Computed values

Within r²SCAN, RbAuCdS2 in Pcca, orthorhombic is found to have a volume of the conventional unit cell of 554.3 Å³ and a number of formula units Z of 4.
Within r²SCAN, NiAgSn6 in R-3, rhombohedral is found to have a volume of the conventional unit cell (hexagonal axes) of 580.3 Å³ and a number of atoms in the cell of 24.
Within Stillinger-Weber (force field), Cd2Hg2S3Se in P3m1, trigonal is found to have a volume of the conventional unit cell of 205.3 Å³, a number of formula units Z of 1 and a volume per atom of 25.67 Å³.
RhPd14Sn in Amm2, orthorhombic was studied in r²SCAN, where its volume of the conventional unit cell equals 485.4 Å³, its number of atoms in the cell equals 32 and its volume per atom equals 15.17 Å³.
1T-molybdenum diselenide was studied in r²SCAN+D3(BJ), where its volume of the conventional unit cell (3 atoms) equals 60.99 Å³ and its volume per atom equals 20.33 Å³.
L11 PtCu in R-3m, rhombohedral was studied in optB88-vdW, where its volume of the conventional unit cell (hexagonal axes) equals 84.39 Å³ and its number of atoms in the cell equals 6.
Hf2Zr2P in P-3m1, trigonal was studied in HSE06, where its volume of the conventional unit cell equals 107.8 Å³ and its number of formula units Z equals 1.
RbIO3 (rubidium iodate) in Pmn2_1, orthorhombic was studied in mBEEF, where its volume of the conventional unit cell (10 atoms) equals 197.1 Å³.